When FePtInO6 in P42nm is calculated with DFT-HSE06, the calculated Eg^dir is 0.92 eV.